r2SCAN + spin-orbit coupling gives Rb2PtI4Br2 (No. 139) a SOC-corrected r2SCAN band gap of 0.43 eV.
HSE06 hybrid DFT predicts that DyCrO4 (No. 98) has an ε∞ of 4.08, a refractive index of 2.02, a birefringence of 0.218, an electronic zero-frequency reflectivity R(0) of 0.114 and an electronic polarisability of 9.52 Å³ per formula unit.
DFT-LDA gives C10H16O5 (No. 1) (at 2 GPa) a calculated bandgap energy of 5.32 eV.
rigid-ion Morse (force field) gives Ba3Sn2O7 (No. 65) ((001) in-plane biaxial strain of +1%) a strain energy of 1.932 meV atom⁻¹ and a direction-averaged in-plane stress σip (positive for tension) of 2.011 GPa.
HSE06 hybrid DFT predicts that CuMnCr4S8 (No. 216) has a calculated band gap in one spin channel of 2.55 eV.
BEEF-vdW gives InGaSe3 (No. 160) an E_f of -0.43 eV atom⁻¹.
r2SCAN + spin-orbit coupling gives CsYAs2S7 (C2) a VB spin splitting of 0.00 meV, a conduction-band spin splitting of 0.00 meV and a CB spin-splitting coefficient α of 0.06 eV Å.
r2SCAN with HSE06 band edges gives crystalline MoPd on amorphous HfSiO4 (remark: a learned potential made the glass; doubtful) an EF − Ev at the interface of 4.289 eV.
r2SCAN+U predicts that Tl3UI2F6 (No. 12) has an absolute local spin moment on U including SOC of 0.81 μB and a total spin moment (SOC included) of 0.94 μB per formula unit.
r2SCAN meta-GGA predicts that V3PdAu (I4mm) has a shear modulus μ of 51.0 GPa, an E of 138 GPa, a Poisson's ratio of 0.35, a crystallographic density Dx of 10.4 g cm⁻³, a bulk modulus −V(∂P/∂V) of 155 GPa and an elastic anisotropy index Aᵁ of 1.4.
HSE06 hybrid DFT gives PdPtAgGa (I4/mmm) (+2% biaxial strain in the (001) plane) an average DOS within approximately ±0.2 eV of the Fermi level of 0.229 states/eV per atom, a strain energy of 5.237 meV atom⁻¹ and a direction-averaged in-plane stress σip (positive for tension) of 2.904 GPa.
r2SCAN+rVV10 predicts that C9H10Br3NO (No. 2) has a me* of 3.30 m0.